First-principles data

## Al<sub>5</sub>P<sub>3</sub>Bi<sub>2</sub> (No. 160)
r2SCAN results
cell volume (hexagonal axes, 30 atoms): 740.0 Å³

## La<sub>2</sub>ScPd<sub>3</sub>Al<sub>4</sub> (No. 115)
r2SCAN results
cell volume: 209.7 Å³
number of formula units Z: 1

## Cd6SSe5 (P3m1)
PBEsol results
cell volume: 330.5 Å³
number of formula units Z: 1
volume per atom: 27.54 Å³

## Zr<sub>3</sub>ReIn<sub>2</sub> (No. 123)
r2SCAN results
cell volume (6 atoms): 125.2 Å³

## Nb2TiCrN4 (Imma)
r2SCAN results
cell volume: 320.6 Å³
number of atoms in the cell: 32
volume per atom: 10.02 Å³

## In<sub>3</sub>Ga<sub>2</sub>As<sub>4</sub>Bi (No. 160)
PET-OMAD-S (machine-learned potential) results
cell volume (hexagonal axes, 30 atoms): 829.7 Å³

## rock-salt TiN
PBE results
cell volume: 76.70 Å³
number of atoms in the cell: 8
volume per atom: 9.588 Å³

## K<sub>5</sub>AgTe<sub>3</sub> (No. 189)
PBE results
cell volume (9 atoms): 405.8 Å³
volume per atom: 45.08 Å³

## CuInAs2S6 (P31c, trigonal)
r2SCAN+rVV10 results
cell volume (20 atoms): 444.6 Å³
volume per atom: 22.23 Å³

## Ti<sub>2</sub>MoIr (No. 225)
r2SCAN results
cell volume (16 atoms): 240.6 Å³
volume per atom: 15.04 Å³

## MgCd<sub>4</sub>Te<sub>5</sub> (No. 82)
PBEsol results
cell volume: 679.9 Å³
number of formula units Z: 2

## NaLiInSbS<sub>4</sub> (No. 10)
HSE06 results
cell volume (Z = 1): 165.1 Å³

## ordered In<sub>0.5</sub>Ga<sub>0.5</sub>Ta<sub>2</sub>Te<sub>2</sub> (No. 12)
r2SCAN results
cell volume: 1060 Å³
number of atoms in the cell: 40

## LaTiAg<sub>6</sub> (No. 12)
r2SCAN results
cell volume: 2545 Å³
number of atoms in the cell: 128

## Ba<sub>3</sub>SSe<sub>2</sub> (No. 164)
LDA results
cell volume (6 atoms): 199.3 Å³

## Cs<sub>4</sub>Si<sub>3</sub>Se<sub>3</sub> (No. 42)
PET-OMAD-S (machine-learned potential) results
cell volume: 1441 Å³
number of formula units Z: 4

## Li<sub>2</sub>PtGa (No. 216)
optB88-vdW results
cell volume (16 atoms): 224.9 Å³

## defect chalcopyrite CdIn<sub>2</sub>Te<sub>4</sub>
PBEsol results
cell volume (14 atoms): 482.7 Å³

## Ba<sub>13</sub>LaAcSn<sub>13</sub>O<sub>42</sub> (No. 1)
B3LYP results
cell volume: 1040 Å³
number of atoms in the cell: 70
volume per atom: 14.85 Å³

## ScLuZr<sub>6</sub> (No. 187)
PBEsol results
cell volume (8 atoms): 183.7 Å³

## KBO2 (I-42d)
MACE-MPA-0 (machine-learned potential) results
cell volume: 164.0 Å³
number of formula units Z: 4

## C<sub>4</sub>H<sub>16</sub>Cd<sub>2</sub>O<sub>15</sub>S (No. 15)
r2SCAN+rVV10 results
cell volume (Z = 4): 1420 Å³
volume per atom: 9.340 Å³

## Ti<sub>4</sub>O<sub>2</sub>PSe (No. 187)
LDA results
cell volume (Z = 1): 97.00 Å³
volume per atom: 12.13 Å³

## zinc-blende MnTe
SCAN results
cell volume: 254.6 Å³
number of formula units Z: 4